Computed values

Calculations on O12P2STaY (Cc) with r²SCAN yield a static dielectric constant of 9.
With PBEsol, we obtain for BGa3P4 (R3m) (-1% uniaxial strain along [0001]) (remark: doubtful) a static dielectric constant of 12.
Calculations on Ba5O2Sb2 (P4/mmm) with r2SCAN+rVV10 yield a static dielectric constant of 29.
Calculations on Ge4S4SeTe (P1) with PBEsol yield a static dielectric constant of 10.
Calculations on CMgN2 (R-3m) (-1% biaxial strain in the (0001) plane) with PBEsol yield a static dielectric constant of 8.
Calculations on AlIn2N5Sc2 (R3m) (at 4 GPa) with PBEsol yield a static dielectric constant of 35.
With r2SCAN+U and HSE06, we obtain for CoCsF3 (C2/m) a static dielectric constant of 6.
With r²SCAN, we obtain for Ba2CuO2F (R-3m) a static dielectric constant of 11.
With r2SCAN and HSE06, we obtain for Ca6FeN5 (P63/mcm) a static dielectric constant of 14.
With r²SCAN, we obtain for La2Zr2O7 (Cmc21) a static dielectric constant of 38. In experiments on La2Zr2O7 (Fd-3m), the static permittivity is 25 (ceramic).
With PBEsol, we obtain for AgZnPO4 (I-4) (-1.6% biaxial strain in the (001) plane) a static dielectric constant of 7.
With PBEsol, we obtain for Al2WO6 (P-31m) (-3.6% biaxial strain in the (0001) plane) a static dielectric constant of 21.
Calculations on Cl2Cr3F6K2 (P21/c) with r2SCAN+U and HSE06 yield a static dielectric constant of 9.
With PBEsol+U, we obtain for AgBiFe2O8 (P1) a static dielectric constant of 38.
With r2SCAN+U and HSE06, we obtain for CaCoF6Mg (P-31c) a static dielectric constant of 6.
Calculations on C2H4CuN8O2 (P-1) with r2SCAN+rVV10 and HSE06 yield a static dielectric constant of 5.